Formula, Symmetry, Theory, Result
rock salt lithium fluoride, -, r2SCAN, cell volume V (8 atoms) 63.53 Å³; volume per atom 7.941 Å³
trigonal Y₂O₂Te (yttrium oxytelluride), No. 164, MACE-MPA-0 (machine-learned potential), volume of the conventional unit cell 97.26 Å³; number of atoms in the cell 5